Simulation summary

cubic Fe<sub>5</sub>Co<sub>3</sub> (Im-3m); r²SCAN; bulk elastic modulus: 206 GPa
Na₂UF₆ (P321, trigonal); r2SCAN+U (remark: has imaginary modes; without LO-TO splitting); maximum zone-center phonon frequency (no LO-TO splitting): 470 1/cm
Sc12Co6Ru (Im-3); r2SCAN+SOC; m<sub>L</sub>(Sc) with spins along the a direction: -0.003 Bohr magnetons; m<sub>L</sub>(Co) with spins along the a direction: 0.036 Bohr magnetons; m<sub>L</sub>(Ru) with spins along the a direction: 0.011 Bohr magnetons
Cs2NpBr4F2 (C2/m); r2SCAN+U; opposite-spin valence band edge below the VBM: 0.41 eV; conduction band edge splitting ΔE<sub>c</sub> between spin channels: 0.61 eV
cubic Ba<sub>3</sub>NF<sub>3</sub> (Pm-3m); r²SCAN; E<sub>form</sub>: -2.79 eV atom⁻¹
LaSiAs3 (Pna21); r2SCAN shifted to the HSE06 gap; long-wavelength limit of the optical refractive index n<sub>∞</sub>: 3.51; electronic dielectric constant: 12.3; real refractive index (589 nm): 4.04; static electronic birefringence: 0.188; birefringence at 589 nm: 0.199; direct absorption onset at α = 1 μm⁻¹: 1.20 eV
tetragonal SrAgO<sub>2</sub> (P4/mmm); BEEF-vdW; min. optical phonon freq. at Γ (imag. as negative): 72.22 1/cm
tetragonal AgInTe<sub>2</sub> (P-4m2); r2SCAN+rVV10; first moment of the normalized phonon density of states: 102 1/cm; Debye temperature Θ<sub>D</sub> based on the mean phonon frequency ⟨ω⟩: 195 K; largest gap in the vibrational density of states (VDOS): 0 1/cm; zero-point energy correction: 18.9 meV/atom; specific heat at constant volume at 298 K: 0.204 J/g·K [measured: AgInTe2 (I-42d): Debye temperature 155.9 K (extrapolated to 0 K)]
orthorhombic KNiPaO<sub>4</sub> (Imma); r2SCAN+U; electron DOS mass m<sub>de</sub>: 16 m0; effective density of states in the conduction band at 300 K: 1.6e+21 per cm³; energy difference from the first conduction band to the next with the same spin: 0.00 eV; m<sub>h</sub>: 12 m0; effective hole mass for density of states calculations: 11 m0; effective density of states in the valence band at 300 K: 8.6e+20 per cm³
tetragonal Pb<sub>5</sub>Bi<sub>2</sub>OSe (P4/mmm); LAK (remark: doubtful: it includes the strain energy of another functional's geometry); E<sub>form</sub>: -0.30 eV atom⁻¹
tetragonal TiRuPtAl(110) surface (P4mm), slab thickness = 8.9 Å; HSE06; density of states N(E) averaged over approximately E<sub>F</sub> ± 0.2 eV: 0.186 states/eV per atom
triclinic HfTiMo<sub>2</sub>O<sub>10</sub> (P-1); HSE06; effective mass of electrons: 0.99 m0
monoclinic BiSbI<sub>6</sub> (C2); r2SCAN shifted to the HSE06 gap+SOC; calculated onset energy in excess of the band gap E<sub>g</sub>: 0.00 eV; direct absorption onset at α = 10 μm⁻¹: 2.15 eV; direct optical absorption coefficient α at λ = 589 nm: 8.0 per μm; maximum theoretical PV efficiency for a 0.5-micrometer-thick absorber (direct absorption only): 25.7 %
cubic Sc<sub>2</sub>O<sub>3</sub>, Mg incorporated on the Sc sublattice; PBE0 (remark: the host may rearrange around Mg_Sc(+1)); charge-state transition level (+/0) referenced to the VBM: 0.88 eV
monoclinic KPtCl<sub>6</sub> (C2/c); r2SCAN+rVV10; total spin moment M<sub>spin</sub> with spin–orbit coupling (SOC): 0.62 μB per formula unit
orthorhombic GdLuO<sub>3</sub> (Pnma); r²SCAN; ratio of bulk to shear moduli (K/G): 2.16; longitudinal sound velocity v<sub>L</sub>: 5.30 km s⁻¹; transverse sound velocity: 2.84 km s⁻¹; average sound speed v<sub>avg</sub>: 3.17 km s⁻¹; Debye temp.: 394 K; amorphous limit of the lattice thermal conductivity: 1.1 W/(m K)